Compound & Symmetry & System & Theory & Remark & Result \\
\hline
Be2 S3 Zn1 & Fdd2 & H at an interstitial site (H$_{i}$) & r²SCAN with HSE06 band edges & - & zero phonon line (electron capture at charge 0) 2.29 eV; relaxation energy (electron capture at charge 0) 1.12 eV; mean phonon energy (electron capture at charge 0) 41 meV; lower bound on the Huang Rhys factor (electron capture at charge 0) 27.4; classical barrier to nonradiative capture (electron capture at charge 0) 0.30 eV; emission peak if radiative (electron capture at charge 0) 1.17 eV \\
TaNb2Mo & I4/mmm & - & DFT-r2SCAN & - & plasma frequency 7.43 eV; rms Fermi velocity 5.78 ×10⁵ m/s; resistivity times mean free path 5.72 ×10⁻¹⁶ Ω m²; lowest plasma frequency 6.87 eV; highest plasma frequency 7.69 eV; resistivity times mean free path along best axis 5.31 ×10⁻¹⁶ Ω m² \\
defect chalcopyrite zinc aluminum selenide & - & - & DFT-r2SCAN & signs depend on the cell's orientation & ions' part of the Pockels coefficient (r41) -0.23 pm/V; ions' part of the Pockels coefficient (r63) -0.08 pm/V; ions' part of the Pockels coefficient (r51) 0.05 pm/V; ions' part of the Pockels coefficient (r13) -0.04 pm/V \\
Ca2Mg3Pd2 & C2/m & - & DFT-r2SCAN & - & mean Bader basin volume (Ca) 15.8 Å³; mean Bader basin volume (Mg) 13.0 Å³; mean Bader basin volume (Pd) 44.6 Å³ \\
amorphous Ta68Si13Ti13Ga6 oxide & - & - & r²SCAN+rVV10 & a learned potential made the glass & mean Born charge (Ga) 3.27 e; mean Born charge (O) -2.37 e; mean Born charge (Si) 4.04 e; mean Born charge (Ta) 6.06 e; mean Born charge (Ti) 4.90 e \\
Ba1 Li1 S3 Sm1 & Pnma & - & r²SCAN shifted to the HSE06 gap & - & refractive index at long wavelengths 2.26; electronic permittivity 5.09; refractive index at 589 nm 2.37; birefringence at long wavelengths 0.070; birefringence at 589 nm 0.090; onset of direct absorption at 1 per μm 3.17 eV \\
Co1 K2 O12 P4 & Cc & - & r²SCAN+U & - & electron mass (along c) 31 m_e \\
K2 O5 S1 Se1 & P1 & - & DFT-PBEsol & - & elastic Debye temperature 212.6 K \\